Calculated properties

hexagonal chromium diboride (space group #194) | r2SCAN | net spin moment: 0.0 μ_B/atom
monoclinic Hg2 Rb2 Sn1 Te4 (space group #12), Ba on the Rb site, at the chemical potential limit most favorable to the defect | r2SCAN+rVV10 with HSE06 band edges | formation energy for E<sub>F</sub> in the middle of the band gap: 0.44 eV
Mg3FeCr8O16 (space group P1) | r2SCAN+U | mean net atomic charge of Mg from Bader analysis: 1.75 e | mean net atomic charge of Fe from Bader analysis: 1.45 e | mean net atomic charge of Cr from Bader analysis: 1.85 e | mean net atomic charge of O from Bader analysis: -1.34 e
KMn(CO3)(PO4) (space group P21) | HSE06 | max abs(m) in Mn atomic spheres: 2.71 μB
rhombohedral Pt9 Sr2 Y1 (space group #166) | r2SCAN | calculated E<sub>g</sub>: 0.0 eV
orthorhombic S5 Ti1 (space group #63), positive charge carriers (holes) | r2SCAN with spin–orbit coupling (remark: The undoped crystal's own electrons and holes change the coefficient by 10 μV/K or more up to 10¹⁹ per cm³ at 300 K, up to 10¹⁹ at 600 K and up to 10²⁰ at 900 K, and the second set's often at heavier doping and lower temperature too. Those values, of which some even have their sign reversed, hang on the gap, and on giving electrons and holes the same relaxation time. r2SCAN usually makes a gap too narrow. HSE06 gives these bands a gap of 0.06 eV) | (S²σ/τ)_max at T = 300 K: 8.9 ×10¹⁰ W/(m K² s) | (S²σ/τ)_max at T = 600 K: 12 ×10¹⁰ W/(m K² s) | (S²σ/τ)_max at T = 900 K: 18 ×10¹⁰ W/(m K² s)
tetragonal B4 In1 Ir4 (space group #86) | r2SCAN | unscreened Drude plasma frequency ħω_p: 2.40 eV | smallest principal value of unscreened ħω_p: 1.95 eV | energy of the lowest-lying plasmon: 21.84 eV | total solar absorptance of an opaque surface: 51 % | T<sub>lum</sub> (film thickness 10 nm): 25 % | hyperbolic window width: 0.00 eV
BiPt2Te3 (space group P-3m1) | r2SCAN+rVV10 | volume per atom: 25 Å³/atom
triclinic copper(II) triflate (space group #2) | r2SCAN+U+rVV10 | sliding energy barrier: 1.50 meV/Å^2 | interlayer sliding barrier (at the harder gap if there are two): 1.50 meV/Å^2
monoclinic Mo1 O6 Sr3 (space group #12) | r2SCAN | a-axis length: 10.09 Å | lattice constant b: 5.898 Å | length of lattice vector c: 5.994 Å | density: 5.076 g/cm^3 | mean NN distance: 2.096 Å | conventional unit cell angle β: 123.5 °
Cu2HgSiSe4 (space group I-42m) | r2SCAN | lowest Γ-point phonon frequency excluding acoustic modes (imaginary reported as negative): 35.06 1/cm | isotropic average of the lattice thermal conductivity tensor at 300 K: 1.604 W/mK | phonon thermal conductivity κ<sub>ph</sub> in the plane normal to c at 300 K: 1.780 W/mK | lattice thermal conductivity (κ<sub>xx</sub> + κ<sub>yy</sub> + κ<sub>zz</sub>)/3 at 300 K with one isotope per element: 1.614 W/mK
rhombohedral Br6 Li2 Te1 (space group #148) | rev-vdW-DF2 | density: 4.177 g/cm^3 | mean NN distance: 2.733 Å | a-axis length: 6.756 Å | length of lattice vector c: 18.73 Å | mean Li-site bond distance (CN = 3): 2.731 Å
rhombohedral Cs1 Rh1 S2 (space group #160) | rVV10 | enthalpy of formation: -0.9 eV/atom
orthorhombic Ba2 Cu3 P4 (space group #72) | r2SCAN | 400–700 nm absorption cross section per volume of a sphere in water in the small-particle limit: 10 μm²/μm³ | 700–1350 nm absorption cross section per volume of a sphere in water in the small-particle limit: 4.8 μm²/μm³
orthorhombic Ge1 La2 Si1 (space group #38) | r2SCAN | L* value: 72 | CIE 1976 a* coordinate: 1 | CIE 1976 b* coordinate: 2 | chroma C*: 2
(111)-oriented monoclinic Mg1 O6 Ti1 Tm2 surface (space group #14) | r2SCAN (remark: 4f levels left out) | E<sub>vac</sub> − E<sub>VBM</sub>: 6.7 eV